compound & symmetry & functional & result \\
\hline
tetragonal Hf$_{2}$NbAl & P4/mmm & r²SCAN & shortest Hf–Al bond length 2.96 Å; shortest Hf–Nb bond length 2.96 Å \\
luzonite Cu$_{3}$AsS$_{4}$ & - & r²SCAN & shortest As–S bond length 2.26 Å; shortest Cu–S bond length 2.27 Å \\
monoclinic NaLiGe$_{2}$Br$_{6}$ & C2/c & r²SCAN+rVV10 & shortest Ge–Br bond length 2.53 Å; shortest Li–Br bond length 2.62 Å; shortest Na–Br bond length 2.89 Å \\
monoclinic MgHg$_{2}$Te$_{3}$ & Cc & r²SCAN+rVV10 & shortest Mg–Te bond length 2.78 Å; shortest Hg–Te bond length 2.82 Å \\
orthorhombic HfMnP & Pnma & r²SCAN & shortest Mn–P bond length 2.38 Å; shortest Hf–P bond length 2.63 Å \\
triclinic C$_{18}$H$_{26}$Lu$_{2}$N$_{2}$O$_{20}$ & P$\bar{1}$ & r²SCAN+rVV10 & shortest H–O bond length 0.98 Å; shortest H–C bond length 1.08 Å; shortest C–O bond length 1.25 Å; shortest N–C bond length 1.33 Å; nearest-neighbour spacing d(C–C) 1.39 Å; shortest Lu–O bond length 2.20 Å \\
orthorhombic BaYbCdSb$_{2}$ & Cmc2$_{1}$ & r²SCAN+rVV10 & shortest Cd–Sb bond length 2.84 Å; shortest Yb–Sb bond length 3.12 Å; shortest Ba–Sb bond length 3.49 Å \\
monoclinic La$_{5}$Pd$_{5}$Pt$_{2}$ & C2/m & r²SCAN & shortest Pd–Pt bond length 2.74 Å; nearest-neighbour spacing d(Pd–Pd) 2.76 Å; shortest La–Pd bond length 2.93 Å; shortest La–Pt bond length 3.02 Å \\